First-principles data

r2SCAN+D3(BJ) gives GaZr$_2$ (P6$_3$/mmc) a conventional cell volume of 117.7 Å³ and a number of atoms in the cell of 6. r²SCAN predicts that InCuMg$_2$ (Cmmm) has a unit-cell volume of 151.4 Å³ and a number of atoms in the cell of 8. GGA-PBEsol gives Ta2MoW3 (Cmmm) a unit cell volume (12 atoms) of 194.0 Å³. GGA-PBEsol gives Al$_6$CuNiPt$_2$ (Amm2) a cell volume V (Z = 2) of 278.1 Å³. r²SCAN gives BaCuIn (C2/m) a conventional cell volume of 339.8 Å³ and a number of atoms in the cell of 12. rev-vdW-DF2 predicts that orthorhombic PbO has a unit cell volume of 158.9 Å³, a number of formula units Z of 4 and a volume per atom of 19.86 Å³. SevenNet-l3i5 (machine-learned potential) predicts that Sb$_2$MnFeO$_6$ (R3) has a unit cell volume (hexagonal axes) of 396.8 Å³, a number of atoms in the cell of 30 and a volume per atom of 13.23 Å³. GGA-PBEsol gives Ni$_6$Pd$_3$Fe$_2$Mn (Pmm2) a cell volume (Z = 1) of 142.6 Å³. PBE+U gives VBa$_2$Na$_3$O$_6$ (Fddd) a volume of the conventional unit cell (Z = 8) of 1511 Å³. MACE-MPA-0 (machine-learned potential) gives Cr$_4$N (Cmmm) a volume of the conventional unit cell of 104.2 Å³ and a number of atoms in the cell of 10. PET-OMat-S (machine-learned potential) predicts that Ni$_2$SrAs$_2$ (P4/nmm) has a cell volume of 174.6 Å³, a number of formula units Z of 2 and a volume per atom of 17.46 Å³. r2SCAN+rVV10 predicts that BiAgSe$_2$ (P6$_3$mc) has a unit cell volume of 196.6 Å³ and a number of atoms in the cell of 8. PET-MAD-S 1.6 (machine-learned potential) predicts that AuPd$_3$Mg$_4$ (R-3m) has a volume of the unit cell (hexagonal axes, 24 atoms) of 387.3 Å³. r²SCAN predicts that RhCaSr$_2$ (Cmcm) has a cell volume V (Z = 4) of 563.4 Å³. r²SCAN predicts that TiAs$_2$O$_7$ (C2/c) has a unit-cell volume of 505.2 Å³ and a number of atoms in the cell of 40. r2SCAN+D4 gives P$_2$O$_2$F$_4$ (P2$_1$) a unit cell volume of 239.8 Å³ and a number of formula units Z of 2. r2SCAN+rVV10 predicts that Al8O7Cl8 (P21/m) has a unit cell volume (46 atoms) of 696.9 Å³ and a volume per atom of 15.15 Å³. GGA-PBEsol predicts that NiAs-type MoN has a volume of the unit cell (4 atoms) of 39.38 Å³. r²SCAN predicts that ScLaSr$_3$N$_4$ (P2$_1$/c) has a unit-cell volume of 695.9 Å³ and a number of atoms in the cell of 36. r2SCAN+rVV10 gives Pu$_2$TlRb$_3$Te$_6$ (C2/m) a unit cell volume (24 atoms) of 931.7 Å³. PET-OMAD-S+D3(BJ) (machine-learned potential) predicts that Zn$_5$HgSe$_3$Te$_3$ (P3m1) has a unit cell volume (Z = 1) of 302.1 Å³. DFT-LDA gives Cd$_2$Si$_2$PSbAs$_2$ (C2) a cell volume of 381.1 Å³, a number of formula units Z of 2 and a volume per atom of 23.82 Å³. DFT-LDA gives CrSBr (Pmmn) a conventional cell volume (6 atoms) of 125.4 Å³ and a volume per atom of 20.89 Å³. HSE predicts that TiBa$_2$O$_4$ (I4/mmm) has a cell volume (14 atoms) of 212.4 Å³.